HfPdAgCd (F-43m, no. 216) / PET-OMAD-S (machine-learned potential) / cell volume V 280.6 Å³ / number of formula units Z 4
Sc2Cu2In (P42/mnm, no. 136) / r2SCAN / cell volume V (20 atoms) 356.4 Å³ / volume per atom 17.82 Å³